formula, symmetry, theory, result
CuSbSe, Pnma, PET-OMAD-S (machine-learned potential), unit cell volume 289.1 Å³; number of atoms in the cell 12
BaBi2O4, C2/m, r²SCAN+U, unit cell volume (42 atoms) 927.4 Å³
alpha-cristobalite silicon dioxide, -, SevenNet-l3i5 (machine-learned potential), unit cell volume (12 atoms) 184.9 Å³
cubic perovskite caesium calcium bromide, Pm-3m, PBE, unit cell volume 191.6 Å³; number of atoms in the cell 5